At the r²SCAN level, LiNiAs [R-3m] shows a width of the hyperbolic range of photon energy of 0.16 eV, a chroma C* of 8, a lightness L* of 79, a redness a* of -3, a yellowness b* of 8 and a least plasma energy over polarisations of 2.92 eV. At the PET-OMAD-S (machine-learned potential) level, In4SbP3 [P-43m] shows a volume of 27.5 Å³/atom. At the r²SCAN level, Lu2CuPS2 [C2/m] shows a bulk modulus of 76 GPa. According to PBE, Li3Ni4Al9 [Pm-3m] has a net moment of 0.00 μB/atom. According to rVV10, GeGa2Se2Te2 [R-3m] has an energy of formation of -0.09 eV/atom. At the r²SCAN level, SrZnO2 [Pnma] shows a density-of-states mass of the electrons of 0.34 mₑ, an electron mass in the lightest direction of 0.31 mₑ, an electron mass in the heaviest direction of 0.39 mₑ, an electrons' distance to the next band at their edge of 1.68 eV, a density-of-states mass of the holes of 7.04 mₑ and a hole mass in the lightest direction of 0.84 mₑ. At the PBEsol level, LiGaS2 [P-3m1] shows an energy of formation of -0.95 eV/atom. At the r²SCAN level, Mg9Mn3N8 [R-3] shows a density of 3.39 g/cm³, an energy above competing phases of 44 meV/atom and a cohesive energy of 3.96 eV/atom. At the the Bethe-Salpeter equation (on r2SCAN's bands, from HSE06's gap) level, Cs2AgScCl6 [Fm-3m] (gap: HSE06) shows a photon energy of the first bright exciton (counted from HSE06's gap) of 3.96 eV. At the PBEsol level, L12 ScGa3 (under biaxial strain of -2.25% in the (111) plane, other dimensions fixed) (remark: without LO-TO splitting) shows a top optical phonon of 281 cm-1. At the r²SCAN level, W3O4Cl8 [P1] shows a density of 4.25 g/cm³, an energy above competing phases of 14 meV/atom and a cohesive energy of 4.58 eV/atom. At the r2SCAN+rVV10 level, BaAu2S8O28 [C2] shows a density of 3.54 g/cm³, an energy above competing phases of 22 meV/atom and a cohesive energy of 4.21 eV/atom. At the HSE06 level, Nb2O5 [P2/m] shows a calculated least direct gap of 3.70 eV. As measured, Nb2O5 (orthorhombic, Pbam) has a band gap of 3.5 eV. At the r2SCAN+U level, NaMoF4 [P21/c] shows a calculated band gap of 4.21 eV. According to rSCAN, TiSi2-type TiGe2 has a calculated band gap of 0.00 eV. Experiment gives it a band gap of 0 eV (metallic, no gap). At the LDA level, YGaN2 [I-42d] shows a mean electron mass of 0.55 m_e. At the r2SCAN+U level, Y2FeAlO6 [P21/c] shows a density of 5.50 g/cm³. According to r²SCAN, Ga4Al2N3P3 [Cm] has a calculated band gap of 0.24 eV. At the SevenNet-0+D3(BJ) (machine-learned potential) level, a sheet of BiSbSe3 [R3m] (2 layers) shows a cleavage energy of 0.41 J/m2. At the r2SCAN+U level, KNi2AsO6 [P312] shows a net moment of 0.00 μB/atom. At the PBEsol level, MoSi2-type Ti2Pd [I4/mmm] (-0.75% biaxial strain in the (001) plane) shows a calculated band gap of 0.00 eV. At the PBE+D3(BJ) level, a 2D sheet of InGaSSe [Cm] (1 layer thick) shows a cleavage energy of 0.30 J/m2. According to r2SCAN+rVV10, K4Sr2As2O [I4/mmm] has a density of 3.45 g/cm³, an energy above competing phases of 52 meV/atom and a cohesive energy of 3.01 eV/atom. At the r²SCAN level, CePtGe [I41md] shows a volume of 22.3 Å³/atom. According to PET-OMat-S (machine-learned potential), rock-salt NbC [Fm-3m] (+1.6% biaxial strain in the (111) plane) has a lowest optical phonon at the zone centre (negative if imaginary) of 466.5 cm⁻¹. At the PBEsol level, zinc-blende AlSb (+3% (001) biaxial strain) shows a calculated band gap of 0.75 eV. Experiment gives unstrained AlSb (F-43m) a band gap of 1.63 eV (300 K, bulk). According to r²SCAN, RbTlO2 [R-3m] has a density of 7.89 g/cm³ and an energy above competing phases of -66 meV/atom. According to r2SCAN+U, tetragonal perovskite CaMnO3 has a volume of 10.3 Å³/atom. According to PET-OMAD-S (machine-learned potential), MgAgP [F-43m] has a lowest optical phonon at the zone centre (negative if imaginary) of 167.6 cm⁻¹. According to r²SCAN, ScPtH3 [Cmcm] has a calculated band gap of 0.00 eV. According to r2SCAN+rVV10, Mg3SbBr3 [Pm-3m] has a Fröhlich coupling α of the electrons of 2.08, a binding of the electrons' large polaron of 54.8 meV, a Fröhlich coupling α of the holes of 3.14, a binding of the holes' large polaron of 83.8 meV, a mean energy of the longitudinal polar phonons of 26 meV and a static permittivity behind the polarons of 41.9. At the r²SCAN level, Mg2BN2Cl [C2/m] shows a density of 2.08 g/cm³, an energy above competing phases of 71 meV/atom and a cohesive energy of 4.73 eV/atom. In the lab, Mg2BN2Cl (orthorhombic) shows a density of 2.385 g/cm³ (powder, X-ray density).